DFT results

compound & space group & method & remark & result \\
\hline
LaCeCu2Si2 & P-6m2 & PBEsol+SOC & another spin order may be lower & total magnetic moment 0.73 μB/formula unit \\
NbV4Fe5 & P4/mmm & DFT (PBEsol) & - & net magnetic moment 1.47 μB/formula unit \\